Calculations on the NiPt(01-12) surface (R-3m) (NiPt-terminated, with NiPt beneath) with r²SCAN yield a mean in-plane tensile surface stress of 3.1 N/m.

Calculations on the Ba7Ge6(121) surface (Pnma) (terminated by a half layer of Ba4Ge4, with Ba3Ge beneath) with r²SCAN yield a mean in-plane tensile surface stress of 0.4 N/m.

With r²SCAN, we obtain for the LaAl2Ge2(0001) surface (P-3m1) (Al-terminated, with Ge beneath) a mean in-plane tensile surface stress of 1.5 N/m.

With r²SCAN, we obtain for the CuCdAlS3(010) surface (Cm) (CuCdAlS3-terminated, with CuCdAlS3 beneath) a mean in-plane tensile surface stress of 0.3 N/m.

Calculations on the SrZnTi2O6(110) surface (C2/c) (O-terminated, with Sr beneath) with r²SCAN yield a mean in-plane tensile surface stress of 0.6 N/m.

Calculations on the (101) surface of Sc4BBi2 (I4/mmm) (ending in half a plane of Sc over Bi) with r²SCAN yield a mean in-plane tensile surface stress of 0.4 N/m.

Calculations on the Mg3In(10-10) surface (P6_3/mmc) (terminated by 2 Mg, with MgIn beneath) with r²SCAN yield a mean in-plane tensile surface stress of 1.2 N/m.

Calculations on the (111) surface of B2 MgAu (Pm-3m) (ending in half a plane of Au over Mg) with r²SCAN yield a mean in-plane tensile surface stress of 1.1 N/m.

With r²SCAN, we obtain for the DyNiP(0001) surface (P6_3/mmc) (terminated by a half layer of Dy, with P beneath) a mean in-plane tensile surface stress of 0.0 N/m.

With r²SCAN, we obtain for the Bi2MoO6(100) surface (Pca2_1) (O-terminated, with a half layer of O, Mo, 2 Bi, a half layer of O and 3 O beneath) a mean in-plane tensile surface stress of -0.2 N/m.

With r2SCAN+U, we obtain for the Y3Ti4O12(100) surface (Pnma) (terminated by 2 O, with Y and O beneath) a mean in-plane tensile surface stress of -0.7 N/m.

With r2SCAN+U, we obtain for the Tutton salt Rb2Mn(SO4)2·6H2O(001) surface (terminated by H (out of OH2), with a half layer of H, OH (out of OH2) and 2 O beneath) a mean in-plane tensile surface stress of 0.2 N/m.

Calculations on a (110)-oriented surface of isoferroplatinum (FePt3) (terminated by a half layer of FePt, with 2 Pt beneath) with r²SCAN yield a mean in-plane tensile surface stress of 2.9 N/m.

With r²SCAN, we obtain for the Zr8ON2(100) surface (C2/m) (Zr-terminated, with Zr3N beneath) a mean in-plane tensile surface stress of 2.1 N/m.

Calculations on the Ca3Cu4Si4(100) surface (Immm) (Ca3Cu4Si4-terminated, with Ca3Cu4Si4 beneath) with r²SCAN yield a mean in-plane tensile surface stress of 0.5 N/m.

Calculations on the (001) surface of Ta6S (C2/c) (ending in TaS over Ta) with r²SCAN yield a mean in-plane tensile surface stress of 3.0 N/m.